Heusler Ni2MnGe in Fm-3m by r²SCAN → wavelength (dip in reflectance) 700 nm, reflectance (dip in reflectance) 37 %
SnAuCaSr in #216 by r²SCAN → wavelength (dip in reflectance) 570 nm, reflectance (dip in reflectance) 48 %
RuNi2ScB in #123 by r²SCAN → wavelength (dip in reflectance) 720 nm, reflectance (dip in reflectance) 54 %
Al2Cu4MgSc in #123 by r²SCAN → wavelength (dip in reflectance) 700 nm, reflectance (dip in reflectance) 61 %